Simulation summary

With r²SCAN with HSE06 band edges, we obtain for TiIr deposited on F-terminated diamond(110) (remark: this method failed its lab check) a Schottky barrier height for electrons of 1.71 eV and a Schottky barrier height for holes of 3.59 eV. Calculations on MgAg deposited on InGaAs$_{2}$(001) with r²SCAN with HSE06 band edges (remark: this method failed its lab check) yield a Schottky barrier height for electrons of -0.23 eV and a Schottky barrier height for holes of 0.75 eV. Calculations on NbGa$_{3}$ deposited on diamond(110) with r²SCAN with HSE06 band edges (remark: this method failed its lab check) yield a Schottky barrier height for electrons of 4.18 eV and a Schottky barrier height for holes of 1.12 eV. With r²SCAN with HSE06 band edges, we obtain for Y$_{3}$Si$_{5}$ deposited on Si(001), with Sn segregation (remark: this method failed its lab check) a Schottky barrier height for electrons of 0.56 eV and a Schottky barrier height for holes of 0.56 eV. With r²SCAN with HSE06 band edges, we obtain for NbSi2 on ZnS(110) (remark: this method failed a lab check: a barrier's change between two contacts on one III–V crystal; this method failed a lab check: a barrier's change between two nitrides or other such compounds on Si or Ge) a Schottky barrier height for electrons of 1.29 eV and a Schottky barrier height for holes of 2.07 eV. With r²SCAN with HSE06 band edges, we obtain for YH$_{2}$ deposited on 4H-SiC(0001) (remark: this method failed its lab check) a Schottky barrier height for electrons of 1.06 eV and a Schottky barrier height for holes of 2.08 eV. Calculations on a cubic Cr(110)/tetragonal CdSiAs$_{2}$(101) stack with r²SCAN+rVV10 with HSE06 band edges (remark: this method failed a lab check: a barrier's change between two metals on one substrate) yield a Schottky barrier height for electrons of 0.97 eV and a Schottky barrier height for holes of 0.49 eV. Calculations on a cubic HoTe(100)/cubic KCl(100) stack with r²SCAN+rVV10 with HSE06 band edges (remark: this method failed a lab check: a barrier's change between two metals on one substrate; 4f levels left out) yield a Schottky barrier height for electrons of 0.465 eV and a Schottky barrier height for holes of 6.13 eV. With r²SCAN with HSE06 band edges, we obtain for Ir2P on diamond(110) (remark: this method failed its lab check) a Schottky barrier height for electrons of 4.37 eV and a Schottky barrier height for holes of 0.93 eV. Calculations on VRh$_{3}$ deposited on c-BN(110) with r²SCAN with HSE06 band edges (remark: this method failed its lab check) yield a Schottky barrier height for electrons of 3.11 eV and a Schottky barrier height for holes of 2.67 eV. Calculations on Au(001) in contact with Sr-ended SrSnO$_{3}$(010) with r²SCAN+rVV10 with HSE06 band edges yield a Schottky barrier height for electrons of 1.71 eV. Calculations on I4/m Hf5Te4(100) on I-42d CuAlTe2(110) with r²SCAN+rVV10 with HSE06 band edges (remark: this method failed a lab check: a barrier's change between two metals on one substrate) yield a Schottky barrier height for electrons of 1.33 eV and a Schottky barrier height for holes of 0.784 eV.